| Compound | Space group | Case | Theory | Shortest Ta···Ta pair distance d_min [angstrom] |
|---|---|---|---|---|
| Cu2 Ru6 Ta1 Ti7 | C2/m, No. 12 | well-separated dopants | r2SCAN | 5.332 |